* CdHgTe2 (space group R3m): LDA cell volume (hexagonal axes, 12 atoms) 395.0 Å³